Computed values

## MgPt4Pd4 [I4/mmm]
PBEsol results
unit cell volume: 266.1 Å³
number of atoms in the cell: 18

## Cs3SbF6 [R3]
r2SCAN+rVV10 results
unit cell volume (hexagonal axes, Z = 3): 682.8 Å³
volume per atom: 22.76 Å³

## Co6PdPt3Ni6 [Fmm2]
r2SCAN results
unit cell volume (64 atoms): 768.9 Å³

## HfPt [Pmma]
TM results
unit cell volume (Z = 2): 71.02 Å³

## AlAs
MACE-MPA-0 (machine-learned potential) results
unit cell volume: 187.0 Å³
number of formula units Z: 4
volume per atom: 23.37 Å³

## Mg2TiSiO6 [R3]
PBE results
unit cell volume (hexagonal axes): 292.6 Å³
number of formula units Z: 3
volume per atom: 9.755 Å³

## BaSr2Pb3S6 [C2/m]
r2SCAN0 results
unit cell volume: 671.0 Å³
number of formula units Z: 2
volume per atom: 27.96 Å³

## HfVTi2N4 [Pmm2]
PET-MAD-S 1.6 (machine-learned potential) results
unit cell volume: 78.27 Å³
number of atoms in the cell: 8

## Ir [I4/mmm]
WC results
unit cell volume: 29.25 Å³
number of atoms in the cell: 2

## YH3 [P63cm]
r2SCAN results
unit cell volume: 229.4 Å³
number of formula units Z: 6
volume per atom: 9.560 Å³

## BaAg2Zn [R-3m]
HSE06 results
unit cell volume (hexagonal axes, 12 atoms): 328.0 Å³

## ScIn3O6 [Cm]
MACE-MPA-0 (machine-learned potential) results
unit cell volume (Z = 2): 267.1 Å³
volume per atom: 13.35 Å³

## Bi2GaInS6 [P-6m2]
PBEsol results
unit cell volume: 243.3 Å³
number of formula units Z: 1
volume per atom: 24.33 Å³

## MgZrPdAg [F-43m]
r2SCAN+SOC results
unit cell volume (Z = 4): 289.8 Å³

## BiSc3N4 [C2/m]
PBEsol results
unit cell volume (16 atoms): 200.4 Å³
volume per atom: 12.53 Å³

## Gd3RuRh [P63/m]
PBE+U results
unit cell volume (Z = 2): 247.4 Å³
volume per atom: 24.74 Å³

## AgCuIn4 [P4/mmm]
HSE06 results
unit cell volume: 136.9 Å³
number of atoms in the cell: 6

## Mn2TaN4 [Fd-3m]
r2SCAN results
unit cell volume (56 atoms): 596.4 Å³

## Mo4S3Te2Se3 [Pm]
LDA results
unit cell volume: 241.6 Å³
number of atoms in the cell: 12

## C17H22O5S [P1]
PET-OMat-S+D3(BJ) (machine-learned potential) results
unit cell volume: 409.3 Å³
number of atoms in the cell: 45
volume per atom: 9.095 Å³

## Sn3SiGe4 [Fmm2]
AM05 results
unit cell volume: 862.5 Å³
number of formula units Z: 4

## Zr2Ir3Ga [P6_3/mmc]
r2SCAN results
unit cell volume (Z = 2): 199.2 Å³

## Er2CdS4 [Fd-3m]
r2SCAN results
unit cell volume: 1385 Å³
number of formula units Z: 8

## YTi2Co2 [I4/mmm]
r2SCAN results
unit cell volume (10 atoms): 167.3 Å³

## SnSiGe2 [R3m]
PBE results
unit cell volume (hexagonal axes, 12 atoms): 309.7 Å³

## massicot (PbO)
r2SCAN results
unit cell volume (8 atoms): 164.0 Å³
volume per atom: 20.50 Å³

## Cs2AlInC4O12 [P-1]
SevenNet-0 (machine-learned potential) results
unit cell volume: 299.8 Å³
number of atoms in the cell: 20

## TiSnO4 [R-3m]
PBEsol results
unit cell volume (hexagonal axes): 181.2 Å³
number of formula units Z: 3

## Mn2Au4Ni3 [C2/m]
HSE06 results
unit cell volume (Z = 2): 277.5 Å³
volume per atom: 15.42 Å³

## ZnPt(CN)2 [Cmcm]
PBEsol results
unit cell volume: 380.2 Å³
number of formula units Z: 4
volume per atom: 15.84 Å³

## Zr4NbGa3 [I4/mmm]
r2SCAN results
unit cell volume (16 atoms): 306.2 Å³

## InAlPBi [Pmc21]
r2SCAN results
unit cell volume (8 atoms): 226.6 Å³